First-principles data

Electrons in the conduction band of wolframite-type gallium tantalate (P2/c, #13) was studied in HSE06 + SOC, where its 600 K Seebeck coefficient when doped to 1e+18 carriers per cubic centimeter equals -666 μV K⁻¹, its 600 K Seebeck coefficient when doped to 1e+19 carriers per cubic centimeter equals -469 μV K⁻¹, its 600 K Seebeck coefficient when doped to 1e+20 carriers per cubic centimeter equals -278 μV K⁻¹ and its 600 K Seebeck coefficient when doped to 1e+21 carriers per cubic centimeter equals -130 μV K⁻¹.

Ca<sub>2</sub>PdP<sub>3</sub> (Fmmm, #69) was studied in r2SCAN meta-GGA, where its first-neighbor distance r(P–P) equals 2.18 Å, its minimum palladium–phosphorus bond distance d<sub>min</sub> equals 2.33 Å and its minimum calcium–phosphorus bond distance d<sub>min</sub> equals 2.80 Å.

Within r2SCAN meta-GGA, CaBiO3 (R3) is found to have a calculated lowest direct bandgap of 2.20 eV and a bandgap calculated with spin–orbit coupling (SOC) of 2.01 eV.

Within r2SCAN with HSE06 band edges, a hafnium interstitial (Hf<sub>i</sub>) in monoclinic hafnium oxide (defect formation energy minimized over growth conditions) (remark: further charges may be stable) is found to have an energy of formation for net charge +4 with the electron chemical potential at the VBM of -10.32 eV, an energy of formation for net charge +3 with the electron chemical potential at the VBM of -7.16 eV, an energy of formation for net charge +2 with the electron chemical potential at the VBM of -3.31 eV and an energy of formation for net charge 0 with the electron chemical potential at the VBM of 5.59 eV.

Within HSE06 + SOC, positive charge carriers (holes) in PbFCl-type yttrium fluorosulfide is found to have a 900 K Seebeck coefficient when doped to 1e+18 carriers per cubic centimeter of 704 μV K⁻¹, a 900 K Seebeck coefficient when doped to 1e+19 carriers per cubic centimeter of 506 μV K⁻¹, a 900 K Seebeck coefficient when doped to 1e+20 carriers per cubic centimeter of 313 μV K⁻¹ and a 900 K Seebeck coefficient when doped to 1e+21 carriers per cubic centimeter of 150 μV K⁻¹.

Within r2SCAN+rVV10, C<sub>14</sub>H<sub>12</sub>Cl<sub>2</sub>Cu<sub>2</sub>N<sub>6</sub> (C2/c, #15) is found to have a modulus of the chlorine nuclear quadrupole coupling e²Qq/h of 12.9 MHz and a highest Cl NQR frequency of 6.48 MHz.

Within r2SCAN+U, FeTi<sub>4</sub>(PO<sub>4</sub>)<sub>6</sub> (P-1, #2) is found to have an opposite-spin valence band edge below the VBM of 0.79 eV and an E<sub>CBM</sub>(opposite spin) − E<sub>CBM</sub> of 0.01 eV.

Within revM06, strontium at the rubidium position (Sr<sub>Rb</sub>) in Rb<sub>2</sub>K<sub>2</sub>CdP<sub>2</sub> (R-3m, #166) (site fraction 1/8) is found to have a largest single-site spin moment (m<sub>max</sub>) of 0.020 Bohr magnetons.

Within HSE06 hybrid DFT, CN4Nb4W (P-6m2) is found to have a minimum optical phonon frequency ω<sub>min</sub> at the Γ point (imaginary modes negative) of 98.22 cm^-1.

Ru<sub>2</sub>NiGeSi<sub>2</sub> (P4/mmm, #123) was studied in MACE-MPA-0 (machine-learned potential), where its elastic stiffness coefficient c<sub>44</sub> equals 49.45 GPa, its polycrystalline Poisson's ratio ν (Hill average) equals 0.378, its isotropic aggregate V<sub>P</sub> equals 6.054 km s⁻¹, its transverse wave speed c<sub>T</sub> in a polycrystalline solid equals 2.682 km s⁻¹ and its Debye characteristic temperature from elastic data equals 388.0 K.

The (10-10) face of antarcticite (CaCl<sub>2</sub>·6H<sub>2</sub>O) (top layer H, then ClH<sub>2</sub>) was studied in r2SCAN+rVV10, where its occupied surface-state energy relative to the VBM equals 0.52 eV and its isotropic surface stress f (tensile positive) equals 0.5 N/m.

SbAsSe3 (P21/c) was studied in derived from HSE06, and from the study of doping limits (r2SCAN+rVV10, against HSE06's band edges), where its doping-limit window width equals 1.31 eV.